Simulation summary

Task: estimate the r2SCAN + SOC result for LaRh3B (Pm-3m).
Answer: spin magnetisation 0.08 T

Q: What does r2SCAN + SOC give for Zr4FeCo3 (I4/mmm)?
A: The spin magnetisation is 0.30 T.

Task: estimate the r2SCAN + SOC result for Mn2CoPd (P4/mmm).
Answer: spin magnetisation 2.01 T

Task: estimate the r2SCAN + SOC result for TiCrCo (Amm2).
Answer: spin magnetisation 0.19 T

Q: What does r2SCAN + SOC give for Ti<sub>6</sub>Co<sub>2</sub>Ni (Fmmm)?
A: The spin magnetisation is 0.14 T.

Task: estimate the r2SCAN + SOC result for Co<sub>7</sub>Al<sub>3</sub> (C2/m).
Answer: spin magnetisation 1.08 T

Task: estimate the r2SCAN + SOC result for LaCo2Sb2 (P4/nmm).
Answer: spin magnetisation 0.10 T

Q: What does r2SCAN + SOC give for Fr<sub>2</sub>AgF<sub>4</sub> (Cmce)?
A: The spin magnetisation is 0.07 T.

Q: What does r2SCAN + SOC give for Pd<sub>5</sub>Pt (Cmmm)?
A: The spin magnetisation is 0.33 T.

Q: What does r2SCAN + SOC give for Ni<sub>6</sub>RhIr (P-6m2)?
A: The spin magnetisation is 0.89 T.

Task: estimate the r2SCAN + SOC result for Co<sub>2</sub>Ni<sub>5</sub>Cu<sub>2</sub> (C2/m).
Answer: spin magnetisation 0.83 T

Task: estimate the r2SCAN + SOC result for TiV<sub>2</sub>Ir<sub>5</sub> (Pbam).
Answer: spin magnetisation 0.09 T

Task: estimate the r2SCAN + SOC result for NiRhPd6 (P4/mmm).
Answer: spin magnetisation 0.48 T

Task: estimate the r2SCAN + SOC result for Cu2InF6 (Pnnm).
Answer: spin magnetisation 0.10 T

Task: estimate the r2SCAN + SOC result for KMnInF<sub>6</sub> (P-31c).
Answer: spin magnetisation 0.38 T

Q: What does r2SCAN + SOC give for Co<sub>2</sub>NiPt<sub>3</sub> (Cmmm)?
A: The spin magnetisation is 0.91 T.

Task: estimate the r2SCAN + SOC result for Co<sub>3</sub>Ni<sub>8</sub> (C2/m).
Answer: spin magnetisation 1.14 T

Task: estimate the r2SCAN + SOC result for TiCrGaC (P-6m2).
Answer: spin magnetisation 0.40 T

Q: What does r2SCAN + SOC give for NbMnCoPt (Pmmm)?
A: The spin magnetisation is 0.59 T.

Q: What does r2SCAN + SOC give for MnNi4 (Immm)?
A: The spin magnetisation is 1.36 T.
Experiment gives Ni0.8Mn0.2 (alloy) a saturation moment per atom of 0.43 μB (96 K, at elevated temperature, not extrapolated to 0 K, magnetization).

Q: What does r2SCAN + SOC give for MnFeB (Pnma)?
A: The spin magnetisation is 1.88 T.

Q: What does r2SCAN + SOC give for Rb<sub>3</sub>MoCl<sub>6</sub> (P-31c)?
A: The spin magnetisation is 0.10 T.

Task: estimate the r2SCAN + SOC result for MnCo<sub>4</sub> (I4/m).
Answer: spin magnetisation 2.18 T

Q: What does r2SCAN + SOC give for K<sub>2</sub>CuF<sub>4</sub> (Cmce)?
A: The spin magnetisation is 0.11 T.